Simulation summary

[r2SCAN+U] Ba2ScMoO6 [I4/mmm]: cell volume (20 atoms) = 275.6 Å³
[r²SCAN] Be₉Zn₃As₄Te₆ [C222, #21]: unit-cell volume = 880.9 Å³, number of formula units Z = 2
[r²SCAN] Sn2Ge [P42/ncm]: unit cell volume = 382.6 Å³, number of formula units Z = 4
[r2SCAN+D3(BJ)] Sc₅RuAl₄ intermetallic [P4/mmm, #123]: unit cell volume (10 atoms) = 182.4 Å³